DFT results

Compound; Symmetry; Case; Theory; Remark; Result
wurtzite GaAs; -; V_As defect; HSE06 hybrid DFT; further charges may be stable; "transition level above valence band (+1/-1) 0.72 eV; transition level below conduction band (+1/-1) 0.63 eV; transition level above valence band (-1/-3) 0.98 eV; transition level below conduction band (-1/-3) 0.36 eV"
Sc4AsSe2S; P2/m; -; r2SCAN meta-GGA; -; "electrons per atom (filled shells, Sc 3d) 1.9; band centre from the Fermi level (filled shells, Sc 3d) -3.33 eV; electrons per atom (filled shells, As 4s) 1.5; band centre from the Fermi level (filled shells, As 4s) -11.88 eV; electrons per atom (filled shells, As 4p) 4.1; band centre from the Fermi level (filled shells, As 4p) -3.66 eV"
cubic CdS (110)/NbFeSb (110) interface; -; -; r²SCAN+rVV10; -; "work of separation 1.94 J/m²; shortest distance across 2.25 Å; interface dipole 0.26 eV"
orthorhombic YZn4Ga; Cmmm, #65; -; PET-OMat-S (machine-learned potential); without LO-TO splitting; top optical phonon 238 cm⁻¹
trigonal BaSr2O3; P-3m1, #164; gap: HSE06, wavelength: 589, thickness: 500; r2SCAN meta-GGA; -; calculated Kane energy of the transition across the least direct gap 1.28 eV
La3Ru2Si4; C2/m; -; r2SCAN meta-GGA; -; elastic constant (C46) 10.0 GPa
SrPdCd4; F-43m; -; r2SCAN meta-GGA; -; density of states within about 0.2 eV of the Fermi level 0.095 states/eV per atom
hexagonal LuCoPb; P6_3/mmc, #194; -; r2SCAN meta-GGA; -; "density 12.42 g/cm³; mean distance to the nearest neighbour 2.788 Å; lattice constant a 4.558 Å; lattice constant c 6.556 Å; mean distance from the Co site to its 7 nearest neighbours 2.899 Å"
triclinic Rb2Pu3OsO12; P-1, #2; -; r²SCAN+U; -; "energy above hull 78 meV/atom; density 7.63 g/cm³"
Ba2PCl (0001)/BaAgSb (11-20), fit 2; -; -; r²SCAN+rVV10 with HSE06 band edges; -; "valence offset (film less substrate) -1.32 eV; conduction offset (film less substrate) 0.139 eV"
CdZnSeS; P3m1; -; r2SCAN meta-GGA; signs depend on the cell's orientation; "electrons' part of the Pockels coefficient (r33) 2.29 pm/V; electrons' part of the Pockels coefficient (r51) -1.07 pm/V; electrons' part of the Pockels coefficient (r13) -1.09 pm/V; electrons' part of the Pockels coefficient (r22) 0.61 pm/V"
rhombohedral MoSe2; R-3m, #166; -; BEEF-vdW; -; "density of states within about 0.2 eV of the Fermi level 0.377 states/eV per atom; mean Fermi velocity 3.297 10⁵ m/s"